orthorhombic Mn3GeN (space group Cmcm, #63) | DFT (r2SCAN) | energy above the hull (EAH) 0.0 meV per atom | crystal binding energy relative to isolated atoms 4.07 eV atom⁻¹ | density of states at the Fermi energy 0.35 per eV per atom | unenhanced Sommerfeld coefficient γ 4.15 mJ/(mol K²) | density ρ 6.49 g/cm³
hexagonal SnY2N (space group P6_3/mmc, #194) | DFT (r2SCAN) | energy above the hull (EAH) 102 meV per atom | crystal binding energy relative to isolated atoms 5.38 eV atom⁻¹ | density of states at the Fermi energy 0.29 per eV per atom | unenhanced Sommerfeld coefficient γ 2.72 mJ/(mol K²) | density ρ 6.20 g/cm³ | formation enthalpy with spin-orbit coupling -1.305 eV atom⁻¹